Simulation summary

Cl5Cs2Tl (I4mm, tetragonal) / PBEsol / lowest ω_opt(Γ) (< 0 if imaginary) 22.38 cm⁻¹ / relative permittivity ε_r (electronic contribution, averaged over directions) 2.953 / directionally averaged long-wavelength refractive index 1.718
LiGaS2 (I-42d) / LDA / lowest ω_opt(Γ) (< 0 if imaginary) 108.7 cm⁻¹
HNaPd2 (Fd-3m, cubic) / PBEsol / lowest ω_opt(Γ) (< 0 if imaginary) 48.78 cm⁻¹
Ta2AlC MAX phase (P63/mmc) / r2SCAN / lowest ω_opt(Γ) (< 0 if imaginary) 65.49 cm⁻¹
Ge5S2SnTe4 (Cm, monoclinic), +1% uniaxial strain along [100] / r2SCAN / lowest ω_opt(Γ) (< 0 if imaginary) 24.97 cm⁻¹
ordered Ge0.375Si0.625 (R3m, rhombohedral), -0.8% uniaxial strain along [0001] / HSE06 / lowest ω_opt(Γ) (< 0 if imaginary) 64.44 cm⁻¹
AsBiRb4Sb4 (Fmm2, orthorhombic) / PBEsol (remark: doubtful: it relaxed to a cell whose proportions differ from the given one's by over 8%) / lowest ω_opt(Γ) (< 0 if imaginary) 22.87 cm⁻¹
BaNi3 (R-3m, rhombohedral), +2% uniaxial strain along [0001] / r2SCAN / lowest ω_opt(Γ) (< 0 if imaginary) 44.49 cm⁻¹